At the DFT (PBE) level, CuPbF6 (space group P-1) shows a unit cell volume (Z = 1) of 125.4 Å³.

According to DFT (r2SCAN), TiNbZrGe2 (space group Cmmm) has a cell volume V of 347.3 Å³ and a number of atoms in the cell of 20.

At the DFT (PBEsol) level, SnAu4Sr2Ge3 (space group P-4m2) shows a volume of the unit cell of 218.8 Å³ and a number of formula units Z of 1.

According to r²SCAN+rVV10, Na3PmTb2Te6 (space group C2/m) has a cell volume V of 758.2 Å³ and a number of formula units Z of 2.